First-principles data

## B2NP in P-6m2
LDA results
cell volume V (Z = 1): 51.83 Å³
volume per atom: 12.96 Å³

## rhombohedral ordered Sn0.2Ge0.8S0.2Se0.8 in R3m, No. 160
HSE06 results
cell volume V (hexagonal axes): 712.5 Å³
number of atoms in the cell: 30
volume per atom: 23.75 Å³

## monoclinic BaMo3O10 (barium trimolybdate) in P21/c, No. 14
r2SCAN results
cell volume V: 776.7 Å³
number of atoms in the cell: 56

## tetragonal Y2Rh4Zn2B in I4/mmm, No. 139
r2SCAN results
cell volume V (18 atoms): 279.2 Å³

## rhombohedral HgGa2Se2 in R-3m, No. 166
rev-vdW-DF2 results
cell volume V (hexagonal axes): 411.3 Å³
number of atoms in the cell: 15
volume per atom: 27.42 Å³

## orthorhombic SiO2 (silica) in C2221, No. 20
r2SCAN results
cell volume V: 358.7 Å³
number of atoms in the cell: 24

## tetragonal ordered Cs0.5Rb0.5CdSb0.5As0.5 in P4mm, No. 99
r2SCAN results
cell volume V: 200.4 Å³
number of atoms in the cell: 6

## rhombohedral BaZr(BO3)2 (barium zirconium borate) in R-3m, No. 166
HSE06 results
cell volume V (hexagonal axes, Z = 3): 395.4 Å³